At the a learned potential, on slabs that it relaxed and DFT didn't level, Sc$_{6}$CsSb$_{2}$Te$_{7}$ (#162) shows a ⟨γ⟩_Wulff (MLIP-relaxed slabs, not DFT-relaxed) of 0.31 J/m², a Wulff area fraction of the main facet family from slabs relaxed with a machine-learning potential but not with DFT of 48 %, an equilibrium crystal shape (ECS) flatness (slabs relaxed by ML potential, not DFT) of 2.35, a Wulff shape elongation (MLIP-relaxed slabs, no DFT relaxation) of 1 and an equilibrium morphology sphericity (slabs optimised by ML potential, not by DFT) of 0.77. According to a learned potential, on slabs that it relaxed and DFT didn't, Sn$_{2}$HfO$_{4}$ (#135) has a ⟨γ⟩_Wulff (MLIP-relaxed slabs, not DFT-relaxed) of 0.55 J/m², a Wulff area fraction of the main facet family from slabs relaxed with a machine-learning potential but not with DFT of 47 %, an equilibrium crystal shape (ECS) flatness (slabs relaxed by ML potential, not DFT) of 1, a Wulff shape elongation (MLIP-relaxed slabs, no DFT relaxation) of 2.8 and an equilibrium morphology sphericity (slabs optimised by ML potential, not by DFT) of 0.84. At the a learned potential, on slabs that it relaxed and DFT didn't level, sodium indium tungstate (NaInW$_{2}$O$_{8}$) (#13) shows a ⟨γ⟩_Wulff (MLIP-relaxed slabs, not DFT-relaxed) of 0.74 J/m², a Wulff area fraction of the main facet family from slabs relaxed with a machine-learning potential but not with DFT of 24 %, an equilibrium crystal shape (ECS) flatness (slabs relaxed by ML potential, not DFT) of 1.15, a Wulff shape elongation (MLIP-relaxed slabs, no DFT relaxation) of 1.368 and an equilibrium morphology sphericity (slabs optimised by ML potential, not by DFT) of 0.91.